Computed values

tetragonal Al2AsSb (I-42d, tetragonal), Sb-on-Al antisite defect; r2SCAN+rVV10 with HSE06 band edges; full width at half maximum of the emission band at room temperature for hole capture at charge 0: 0.23 eV
tetragonal GaNaPo2 (I4/mcm, tetragonal); r2SCAN+rVV10; heat of formation: -0.51 eV per atom
tetragonal Ge2MgRu2Sr (P4mm, tetragonal); DFT (r2SCAN) (remark: metallic, and in good metals electrons carry most of the heat); Pugh's ductility index (B/G): 1.74; longitudinal speed of sound: 4.37 km s⁻¹; transverse speed of sound: 2.49 km s⁻¹; average speed of sound: 2.77 km s⁻¹; TD: 302 K; amorphous limit of the lattice thermal conductivity: 0.70 W m-1 K-1
monoclinic AsHKRb (Cm, monoclinic); r2SCAN+rVV10 shifted to the HSE06 gap; calculated blueshift of the absorption onset from the bandgap: 0.20 eV; direct absorption edge (α = 10 μm⁻¹): 2.80 eV; direct absorption coefficient at 589 nm: 2.9 per μm; limiting efficiency of a 0.5-micrometre-thick solar cell based on the direct absorption spectrum: 19.9 %
AgCu3Cl4 (I-42m); DFT (r2SCAN); conduction-band effective mass: 0.29 mₑ
rhombohedral AuNi2Sb2Sn2 (R-3m, rhombohedral); DFT (r2SCAN); ρλ figure of merit along the worst transport axis: 16.1 ×10⁻¹⁶ Ω m²
monoclinic Ca8Pt2Zn (Cm, monoclinic); DFT (r2SCAN); heat of formation: -0.45 eV per atom
monoclinic Ni4Pd5Pt2 (C2/m, monoclinic); DFT (r2SCAN); N(EF) with SOC: 0.82 per eV per atom
L10 iron palladium, parallel spins; DFT (LDA); average volume per atom: 12.8 Å³/atom
La3Ir7Ga2 (R-3m); DFT (r2SCAN); N(EF) with SOC: 0.60 per eV per atom
Nb4MoSb4 (I4/m); DFT (r2SCAN); interband part of Im ε(ω) at a photon energy of 0.5 eV: 46; interband part of Im ε(ω) at a photon energy of 0.75 eV: 41; interband part of Im ε(ω) at a photon energy of 1 eV: 39; interband part of Im ε(ω) at a photon energy of 1.25 eV: 33; interband part of Im ε(ω) at a photon energy of 1.5 eV: 25; interband part of Im ε(ω) at a photon energy of 2 eV: 20
orthorhombic FO5SeSrV (Pbca, orthorhombic), O-site Cl, 8c site (0.13, 0.61, 0.39), most favorable growth conditions for this defect; r2SCAN with HSE06 band edges; formation energy (charge +1, Fermi level at VBM): -0.86 eV; formation energy (charge 0, Fermi level at VBM): 2.23 eV; formation energy (charge -1, Fermi level at VBM): 5.74 eV
amorphous La33Ta29Ti20Ge18 oxide; r2SCAN+rVV10 (remark: a learned potential made the glass; this method failed its lab check; its conductivities tend to be low); thermal conductivity (Allen-Feldman, 600 K): 0.820 W m-1 K-1
rhombohedral HfNa3Np3S8 (R-3m, rhombohedral); DFT (r2SCAN); E_hull: 16 meV/atom; cohesive energy (E_coh): 5.00 eV per atom; volumetric mass density: 5.43 g/cm³; DFT+SOC formation energy: -1.842 eV per atom
ErSi on Si(110), with segregated Sc; r2SCAN with HSE06 band edges (remark: this method failed its lab check; 4f levels left out); barrier height ΦBn: 0.41 eV; barrier height ΦBp: 0.70 eV
monoclinic Cd2O8SiSn2 (C2/m, monoclinic); r2SCAN+rVV10; calculated energy gap: 1.54 eV
tetragonal Pb4SSnTe4 (I4/mmm, tetragonal), ε_[001] = -0.8%, uniaxial; DFT (LDA); E(ε) − E(0): 0.888 meV/atom; longitudinal stress in uniaxial tension (+) or compression (−): -1.173 GPa
tetragonal MgSe (magnesium selenide) (P42/mnm, tetragonal); DFT (PBEsol) (remark: without LO-TO splitting); ω_max(Γ): 310 cm⁻¹
InBN2 (P-4m2); SevenNet-l3i5+D3(BJ) (machine-learned potential); elastic stiffness coefficient c44: 85.31 GPa; Hill-averaged Poisson ratio: 0.293; longitudinal acoustic velocity (polycrystalline average): 7.304 km s⁻¹; transverse sound velocity vt of the polycrystalline aggregate: 3.954 km s⁻¹; Debye temperature from elastic constants: 607.5 K
tetragonal CuGa2Ni3 (P4/mmm, tetragonal); DFT (r2SCAN); Vzz(Cu): 1.48 ×10²¹ V/m²; EFG asymmetry parameter η at the Cu site: 0.00; absolute value of eQV_zz/h at the copper nucleus: 7.88 MHz; highest-frequency Cu NQR line: 3.94 MHz; Vzz(Ga): -0.27 ×10²¹ V/m²; EFG asymmetry parameter η at the Ga site: 0.00
tetragonal BaN2Ti (P4/nmm, tetragonal); DFT (PBEsol); compression modulus: 114 GPa
α-quartz silica, Si-site Pt; r2SCAN with HSE06 band edges; double donor level (2+/+) above Ev: 0.12 eV; double donor level (2+/+) below Ec: 7.66 eV; donor level (+/0) above Ev: 1.69 eV; donor level (+/0) below Ec: 6.08 eV; acceptor level (0/-) above Ev: 3.70 eV; acceptor level (0/-) below Ec: 4.08 eV
glassy Te0.8In0.2; r2SCAN+rVV10 (remark: a learned potential made the glass); gravimetric density: 5.731 g/cm³; ⟨CN⟩: 2.87; average bond length: 2.859 angstrom; formation energy: -0.104 eV per atom
monoclinic MgP4Zr3 (P2/c, monoclinic); DFT (r2SCAN); ρλ figure of merit along the worst transport axis: 23.4 ×10⁻¹⁶ Ω m²
monoclinic MgCl2·10H2O (C2/m, monoclinic); r2SCAN+rVV10 shifted to the HSE06 gap; direct absorption edge (α = 1 μm⁻¹): 6.62 eV; calculated blueshift of the absorption onset from the bandgap: 0.08 eV; direct absorption edge (α = 10 μm⁻¹): 7.61 eV; direct absorption coefficient at 589 nm: 0.00 per μm; limiting efficiency of a 0.5-micrometre-thick solar cell based on the direct absorption spectrum: 0.0 %
LiZnAlAs2 (P-4m2); HSEsol; ε∞: 8.99; lowest optical phonon frequency at Γ: 99 cm⁻¹; maximum zone-center phonon frequency with LO-TO splitting: 417 cm⁻¹
monoclinic C14H19NO (P21, monoclinic); r2SCAN+rVV10; electron occupation of the 2p subshell per carbon atom: 2.9; mean energy of the filled carbon 2p states measured from the valence band edge: -4.49 eV; electron occupation of the 1s subshell per hydrogen atom: 0.7; mean energy of the filled hydrogen 1s states measured from the valence band edge: -4.71 eV; electron occupation of the 2p subshell per oxygen atom: 4.6; mean energy of the filled oxygen 2p states measured from the valence band edge: -3.37 eV
hexagonal As3Pd6Y2 (P-62m, hexagonal); DFT (r2SCAN); color coordinate L*: 79; CIELAB red-green coordinate a*: -3; colour coordinate b*: 4; colour coordinate C* (CIELAB): 4
(010) monoclinic CuLaSTe surface (P21/c, monoclinic), S-terminated, with Cu beneath, from the bulk band edges; DFT (r2SCAN); surface electron affinity: 4.47 eV
triclinic C12H22Co5O14 (P-1, triclinic); hybrid DFT (HSE06); calculated energy gap: 4.66 eV
Sr2MgGa3Sn4 (P-4m2); DFT (r2SCAN); shear modulus: 12.4 GPa; elastic modulus: 34.1 GPa; Poisson coefficient: 0.38; volumetric mass density: 5.47 g/cm³; incompressibility K: 45.9 GPa; A^U: 2.1
AsP3 (Cm); r2SCAN+rVV10; conduction-band effective mass: 0.18 mₑ